DFT results

compound, symmetry, method, result
CrIr3, Pm-3m, r2SCAN meta-GGA, cell volume V 55.46 Å³; number of atoms in the cell 4; volume per atom 13.86 Å³
Al₂Fe₃Si₄, "Cmcm, orthorhombic", PET-OMat-S (machine-learned potential), cell volume V 450.1 Å³; number of formula units Z 4
C₄H₁₂I₄N₂, "P1̄, triclinic", PBEsol+D3(BJ), unit cell volume (Z = 1) 294.7 Å³; volume per atom 13.40 Å³
Pd₃PtMg₂, "Cmmm, orthorhombic", HSE06 hybrid DFT, unit cell volume 185.8 Å³; number of atoms in the cell 12
In3Al2N4Sb, Cm, DFT (PBEsol), unit cell volume 321.3 Å³; number of atoms in the cell 20; volume per atom 16.07 Å³
InCsTe₃, "P2₁/c, monoclinic", PET-OMat-S+D3(BJ) (machine-learned potential), cell volume 812.7 Å³; number of atoms in the cell 20; volume per atom 40.63 Å³
MgMn₂O₄ (magnesium manganite), "Imma, orthorhombic", DFT (PBE), unit-cell volume 296.0 Å³; number of atoms in the cell 28
GaZn₂AgS₄, "I4̄2m, tetragonal", r2SCAN meta-GGA, unit cell volume (16 atoms) 328.0 Å³
Sn₂CdPbSb₄, "I4̄, tetragonal", HSE06 hybrid DFT, cell volume 606.3 Å³; number of atoms in the cell 16; volume per atom 37.90 Å³
InNi₆Te₂, "I4mm, tetragonal", r2SCAN meta-GGA, cell volume V (18 atoms) 272.3 Å³
Rh₂LaSiAs, "I4mm, tetragonal", BLYP, volume of the unit cell (Z = 2) 195.6 Å³
Sn₂NiCo, "P2₁/m, monoclinic", HSE06 hybrid DFT, unit cell volume 128.4 Å³; number of atoms in the cell 8